Compound; Space group; Case; Functional; Result
Rb2LaBiS4; P2/m; -; GGA-PBEsol; "lowest optical phonon at the zone centre (negative if imaginary) 39.80 cm⁻¹; mean electronic relative permittivity 5.998; long-wavelength refractive index (mean over directions) 2.449"
H₂MnPCO₆; C2/m, #12; substitutional Cd impurity at the Mn site, 1 out of 4; GGA-PBEsol; "net spin moment of the cell 15 μB; largest spin moment on one atom 4.327 μB"
VCrAlC; P-3m1, #164; -; r²SCAN; "mean Bader charge (V) 1.01 e; mean Bader charge (Cr) 0.64 e; mean Bader charge (Al) -0.01 e; mean Bader charge (C) -1.64 e"
Cu2O2F; C2/c; -; r²SCAN; "quadrupole coupling size (O) 7.66 MHz; highest NQR line (O) 2.25 MHz; field gradient Vzz (F) -10.5 ×10²¹ V/m²; field gradient's asymmetry (F) 0.77"